Q: What does PBEsol+DMFT give for ZrTaRu2 (space group P4/mmm)?
A: The coefficient of the T-linear term in the electronic heat capacity is 8.160 mJ/(mol K²).

Task: estimate the PBEsol+DMFT result for Pt$_7$Co$_3$ (space group C2/m).
Answer: coefficient of the T-linear term in the electronic heat capacity 175.0 mJ/(mol K²)

Q: What does r2SCAN+rVV10 give for PtBa$_2$ (space group P$\bar{3}$m1)?
A: The energy above the hull (EAH) is 0.0 meV/atom, the cohesive energy per atom is 4.19 eV/atom, the N(E$_F$) is 0.44 per eV per atom, the band value of the electronic specific heat coefficient is 3.12 mJ/(mol K²), the crystallographic density D$_x$ is 5.83 g cm⁻³ and the energy of formation including the spin-orbit interaction is -0.617 eV/atom.

Q: What does DFT-r2SCAN give for SnO$_5$S (space group C2/c)?
A: The C$_V$,m at 50 K is 21.0 J/(mol K), the C$_V$,m at 100 K is 51.1 J/(mol K), the C$_V$,m at 200 K is 89.6 J/(mol K), the C$_V$,m at 298 K is 114.1 J/(mol K), the C$_V$,m at 600 K is 150.5 J/(mol K) and the C$_V$,m at 1000 K is 164.5 J/(mol K).